Simulation summary

r2SCAN predicts that ordered Mg0.25Hg0.75Se0.25Te0.75 [Amm2, orthorhombic] has a unit cell volume (16 atoms) of 536.4 Å³.
HSE06+D3(BJ) gives NbMoS3Se [P3m1] a unit cell volume of 107.2 Å³ and a number of formula units Z of 1.
MACE-MPA-0 (machine-learned potential) predicts that α-CsCl [Pm-3m] has a unit cell volume of 74.00 Å³ and a number of atoms in the cell of 2.
PBEsol predicts that Cu2ZnAl2 [P-3m1, trigonal] has a unit cell volume (5 atoms) of 71.30 Å³ and a volume per atom of 14.26 Å³.
r2SCAN predicts that KRbTeSe [P3m1, trigonal] has a unit cell volume of 165.6 Å³ and a number of formula units Z of 1.
r2SCAN gives Al2GeS [I-42d] a unit cell volume (16 atoms) of 350.2 Å³.
r2SCAN predicts that CoAl4 [R-3m, rhombohedral] has a unit cell volume (hexagonal axes, Z = 3) of 216.4 Å³ and a volume per atom of 14.42 Å³.
LDA predicts that OsFe3C4 [R3] has a unit cell volume (hexagonal axes) of 205.9 Å³, a number of formula units Z of 3 and a volume per atom of 8.580 Å³.
SevenNet-l3i5 (machine-learned potential) predicts that LaAlGa2S6 [P4/mmm, tetragonal] has a unit cell volume of 212.2 Å³ and a number of atoms in the cell of 10.
PBEsol gives Pt [Fm-3m] a unit cell volume (4 atoms) of 59.99 Å³.
BLYP predicts that La3Ni2 [R-3, rhombohedral] has a unit cell volume (hexagonal axes) of 1204 Å³, a number of formula units Z of 9 and a volume per atom of 26.76 Å³.
r2SCAN predicts that SrLaAlTiO6 [R3, rhombohedral] has a unit cell volume (hexagonal axes, 30 atoms) of 341.1 Å³.
r2SCAN gives AlVO4 [C2/m] a unit cell volume of 526.5 Å³ and a number of formula units Z of 8.
r²SCAN+U gives Ni3MnO4 [Cmmm, orthorhombic] a unit cell volume of 153.0 Å³, a number of formula units Z of 2 and a volume per atom of 9.560 Å³.
LDA gives ZnSb2Se [R3m] a unit cell volume (hexagonal axes, Z = 3) of 325.2 Å³ and a volume per atom of 27.10 Å³.
MACE-MPA-0 (machine-learned potential) predicts that vacancy-ordered double perovskite Rb2SnCl6 has a unit cell volume of 1135 Å³ and a number of formula units Z of 4.